orthorhombic CuAg$_{5}$Zn$_{2}$ (Amm2, no. 38) was studied in DFT (r2SCAN), where its absorption of a small sphere in water (400 to 700 nm) equals 25 μm²/μm³ and its absorption of a small sphere in water (700 to 1350 nm) equals 1.1 μm²/μm³.

Within DFT (r2SCAN), tetragonal Ca$_{2}$Au$_{4}$Zn$_{3}$In (P$\bar{4}$m2, no. 115) is found to have an absorption of a small sphere in water (400 to 700 nm) of 27 μm²/μm³ and an absorption of a small sphere in water (700 to 1350 nm) of 2.9 μm²/μm³.

tetragonal TiNb$_{4}$Zn (P4/mmm, no. 123) was studied in DFT (r2SCAN), where its absorption of a small sphere in water (400 to 700 nm) equals 13 μm²/μm³ and its absorption of a small sphere in water (700 to 1350 nm) equals 3.7 μm²/μm³.

Within r2SCAN+rVV10, pyrite CuS$_{2}$ is found to have an absorption of a small sphere in water (400 to 700 nm) of 11 μm²/μm³ and an absorption of a small sphere in water (700 to 1350 nm) of 25 μm²/μm³.

Within DFT (r2SCAN), tetragonal ThRu$_{2}$GeSi (I4mm, no. 107) is found to have an absorption of a small sphere in water (400 to 700 nm) of 13 μm²/μm³ and an absorption of a small sphere in water (700 to 1350 nm) of 7.1 μm²/μm³.

Within DFT (r2SCAN), ErPdTl (P-62m) is found to have an absorption of a small sphere in water (400 to 700 nm) of 15 μm²/μm³ and an absorption of a small sphere in water (700 to 1350 nm) of 5.6 μm²/μm³.

tetragonal MgHf$_{2}$Nb (P4/mmm, no. 123) was studied in DFT (r2SCAN), where its absorption of a small sphere in water (400 to 700 nm) equals 15 μm²/μm³ and its absorption of a small sphere in water (700 to 1350 nm) equals 6.0 μm²/μm³.

Zr2PdPt5 (Pbam) was studied in DFT (r2SCAN), where its absorption of a small sphere in water (400 to 700 nm) equals 6.4 μm²/μm³ and its absorption of a small sphere in water (700 to 1350 nm) equals 1.4 μm²/μm³.

tetragonal ZrNiAs$_{2}$ (P4/nmm, no. 129) was studied in DFT (r2SCAN), where its absorption of a small sphere in water (400 to 700 nm) equals 14 μm²/μm³ and its absorption of a small sphere in water (700 to 1350 nm) equals 4.1 μm²/μm³.

orthorhombic VWIrPt (Pmmm, no. 47) was studied in DFT (r2SCAN), where its absorption of a small sphere in water (400 to 700 nm) equals 8.5 μm²/μm³ and its absorption of a small sphere in water (700 to 1350 nm) equals 4.1 μm²/μm³.

Within DFT (r2SCAN), ScCoIr2B (P4/mmm) is found to have an absorption of a small sphere in water (400 to 700 nm) of 8.6 μm²/μm³ and an absorption of a small sphere in water (700 to 1350 nm) of 4.0 μm²/μm³.

Within DFT (r2SCAN), Hf2Pd2In (P4/mbm) is found to have an absorption of a small sphere in water (400 to 700 nm) of 15 μm²/μm³ and an absorption of a small sphere in water (700 to 1350 nm) of 4.3 μm²/μm³.

Within DFT (r2SCAN), orthorhombic Sr$_{5}$LaIn$_{6}$ (Cmmm, no. 65) is found to have an absorption of a small sphere in water (400 to 700 nm) of 24 μm²/μm³ and an absorption of a small sphere in water (700 to 1350 nm) of 6.8 μm²/μm³.

Within r2SCAN+rVV10, Ba2GeSe (Cmcm) is found to have an absorption of a small sphere in water (400 to 700 nm) of 11 μm²/μm³ and an absorption of a small sphere in water (700 to 1350 nm) of 4.6 μm²/μm³.

tetragonal Sc$_{2}$Pt$_{9}$In (P4/mmm, no. 123) was studied in DFT (r2SCAN), where its absorption of a small sphere in water (400 to 700 nm) equals 9.1 μm²/μm³ and its absorption of a small sphere in water (700 to 1350 nm) equals 4.5 μm²/μm³.

NiPt3Ag2 (P-3m1) was studied in DFT (r2SCAN), where its absorption of a small sphere in water (400 to 700 nm) equals 20 μm²/μm³ and its absorption of a small sphere in water (700 to 1350 nm) equals 3.5 μm²/μm³.